Computed values

1. C8H16N2O8S2 (space group P-1, No. 2): HSE06+BSE binding energy of the first direct exciton 2.908 eV
2. CdZn2SSe2 (space group Cm, No. 8): DFT-r2SCAN V/N 23 A^3/atom
3. Sm3Au3Bi4 (space group I-43d, No. 220), C substituting for Bi (CBi): r2SCAN+rVV10 with HSE06 band edges E_ZPL (electron capture, initial charge 0) 0.57 eV, relaxation energy E_rel (electron capture, initial charge 0) 0.43 eV
4. ordered AlP0.5Sb0.5 (space group R3m, No. 160), under 3 GPa: DFT-PBEsol lowest zone-center optical phonon frequency (negative if imaginary) 62.07 cm⁻¹, mean κ_lat (T = 300 K) 27.34 W/m-K, κL perpendicular to c at 300 K 29.71 W/m-K, lattice thermal conductivity κL along c at 300 K 22.60 W/m-K, average κL at 300 K (isotopically pure) 27.70 W/m-K
5. Zr3Rh2PtAl3 (space group P-62m, No. 189): DFT-r2SCAN aluminum 3p occupation number per atom 2.3, centroid of the occupied Al 3p PDOS (EF = 0) -3.05 eV
6. Cs3InBi2 (space group Ibam, No. 72): r2SCAN+rVV10 cesium 5p occupation number per atom 6.0, cesium 5p band centre (filled states only, valence band top at zero) -9.77 eV, indium 5s occupation number per atom 1.2, indium 5s band centre (filled states only, valence band top at zero) -4.86 eV, indium 5p occupation number per atom 1.9, bismuth 6s occupation number per atom 1.7
7. CaYGa4 (space group I-4m2): DFT-r2SCAN dNN(Ga–Ga) 2.42 angstrom, shortest Ca–Ga distance 3.20 angstrom, shortest Y–Ga distance 3.20 angstrom
8. CoBO3 (space group R-3c, No. 167), T/K = 600: r2SCAN+U phonon frequency below which 50% of the heat is carried 146 cm⁻¹, phonon frequency below which 90% of the heat is carried 328 cm⁻¹